Simulation summary

Lu6IrO12 (space group R-3) was studied in PBEsol, where its unit-cell volume (hexagonal axes) equals 716.3 Å³ and its number of atoms in the cell equals 57.
Within r2SCAN, AsPdTm (space group Pnma) is found to have a unit-cell volume of 222.5 Å³ and a number of formula units Z of 4.
IrGe (space group Pnma) was studied in vdW-DF2, where its unit-cell volume (Z = 4) equals 144.0 Å³.
Within MACE-MPA-0 (machine-learned potential), Fe2NaO3 (space group P-3m1) (remark: not the ground state) is found to have a unit-cell volume (6 atoms) of 67.04 Å³.